Computed values

Formula; Symmetry; Method; Remark; Result
In2Sn5Ir4Te6; P1; r²SCAN; -; total spin moment 0.00 μB per formula unit
hexagonal NbSi2; -; vdW-DF2; -; net magnetic moment 0.00 μB/formula unit
tetragonal RuTm3Zn2; P4/mmm; r²SCAN; 4f moments left out; total magnetic moment 0.00 μB per formula unit
Ba3SrFe2Se9; P3m1; PBEsol; not the ground state; total magnetic moment 0.00 μB/formula unit